Computed values

compound & space group & method & result \\
\hline
Cu2CoSn & F-43m & DFT-r2SCAN & unit cell volume (16 atoms) 212.6 Å³; volume per atom 13.29 Å³ \\
Mg$_{2}$Ta$_{2}$O$_{5}$ (magnesium tantalum oxide) & P-1 & DFT-r2SCAN & unit cell volume 603.7 Å³; number of atoms in the cell 54 \\
KZnAuS$_{2}$ (potassium zinc gold sulfide) & Cmme & r²SCAN+rVV10 & unit cell volume 470.6 Å³; number of formula units Z 4 \\
Be$_{2}$SeTe & P-4m2 & DFT-PBEsol & unit cell volume 77.72 Å³; number of atoms in the cell 4 \\
BiAgGeTe$_{3}$ & P2$_{1}$/m & r²SCAN+rVV10 & unit cell volume (Z = 2) 345.0 Å³ \\
Hf$_{2}$PTe$_{2}$ & C2/m & rVV10 & unit cell volume (10 atoms) 254.0 Å³ \\
MgCdO$_{2}$ (magnesium cadmium oxide) & Pna2$_{1}$ & DFT-HSE06 & unit cell volume 221.6 Å³; number of formula units Z 4; volume per atom 13.85 Å³ \\
AlNbO$_{4}$ (aluminum niobium oxide) & P-4m2 & DFT-r2SCAN & unit cell volume (6 atoms) 58.91 Å³ \\
PrCo2B2 & I4/mmm, No. 139 & DFT-r2SCAN & unit cell volume 128.7 Å³; number of formula units Z 2; volume per atom 12.87 Å³ \\
Ca$_{2}$ZrSnO$_{6}$ (calcium zirconium tin oxide) & P4/mmm & DFT (LDA) & unit cell volume (10 atoms) 130.8 Å³; volume per atom 13.08 Å³ \\
Ca2LaPdPt2Sn3 & Amm2 & DFT-r2SCAN & unit cell volume (18 atoms) 409.5 Å³ \\
V$_{2}$W$_{3}$MoO$_{17}$ (vanadium tungsten molybdenum oxide) & P-1 & DFT-r2SCAN & unit cell volume (46 atoms) 638.5 Å³ \\
Pd$_{2}$Na intermetallic & P6$_{3}$/mmc & PET-MAD-S 1.6 (machine-learned potential) & unit cell volume (Z = 8) 426.0 Å³ \\
CuCd$_{2}$AlSe$_{4}$ (copper cadmium aluminum selenide) & I-42m & r²SCANh & unit cell volume (Z = 2) 399.2 Å³ \\
D0a Cu$_{3}$Ti & - & r²SCAN+D3(BJ)-ATM & unit cell volume 99.60 Å³; number of formula units Z 2 \\
NbRbOBr$_{2}$Cl$_{2}$ & C2 & r²SCAN+rVV10 & unit cell volume 367.9 Å³; number of formula units Z 2 \\
ScAlAs2 & P-4m2 & DFT-PBE & unit cell volume (Z = 1) 104.7 Å³ \\
Hf$_{4}$C$_{2}$AsS & P-6m2 & MACE-MPA-0 (machine-learned potential) & unit cell volume 123.0 Å³; number of atoms in the cell 8; volume per atom 15.37 Å³ \\
TaNbCo$_{6}$ intermetallic & Fm-3m & DFT-r2SCAN & unit cell volume 373.6 Å³; number of formula units Z 4 \\
Fe3Co2 & Fmmm & DFT-HSE06 & unit cell volume 237.9 Å³; number of atoms in the cell 20 \\
NaLi2GaI4 & I4/mmm & PET-OMat-S (machine-learned potential) & unit cell volume (Z = 2) 516.0 Å³ \\
TaRu2P2 & P-3m1 & optPBE-vdW & unit cell volume 76.11 Å³; number of formula units Z 1; volume per atom 15.22 Å³ \\
Sc4Mg3Al & R-3m & DFT-r2SCAN & unit cell volume (hexagonal axes) 529.0 Å³; number of formula units Z 3; volume per atom 22.04 Å³ \\
Hf$_{2}$CoPd$_{9}$ intermetallic & P4/mmm & PET-OMat-S (machine-learned potential) & unit cell volume 187.4 Å³; number of atoms in the cell 12 \\
CdZn$_{7}$S$_{8}$ (cadmium zinc sulfide) & P3m1 & r²SCAN+D3(BJ) & unit cell volume (16 atoms) 319.0 Å³; volume per atom 19.94 Å³ \\
Pt$_{2}$CuAl intermetallic & Fm-3m & GAM & unit cell volume (Z = 4) 227.6 Å³; volume per atom 14.22 Å³ \\
C$_{8}$H$_{10}$Br$_{2}$N$_{6}$Zn & P-1 & r²SCAN+rVV10 & unit cell volume 628.6 Å³; number of formula units Z 2 \\
LiCaGaP$_{2}$ (lithium calcium gallium phosphide) & I-4m2 & DFT-PBEsol & unit cell volume (10 atoms) 179.6 Å³ \\
NaLiTaNbO6 & R3 & DFT-PBEsol & unit cell volume (hexagonal axes) 338.8 Å³; number of atoms in the cell 30; volume per atom 11.29 Å³ \\
RbAuI$_{3}$ (rubidium gold iodide) & C2/m & SevenNet-0+D3(BJ) (machine-learned potential) & unit cell volume 790.9 Å³; number of atoms in the cell 20 \\
chalcopyrite CuTlSe$_{2}$ & - & DFT-r2SCAN & unit cell volume 412.5 Å³; number of formula units Z 4 \\
Ta$_{2}$V$_{3}$Re$_{6}$Si (tantalum vanadium rhenium silicide) & Amm2 & N12 & unit cell volume 343.6 Å³; number of atoms in the cell 24 \\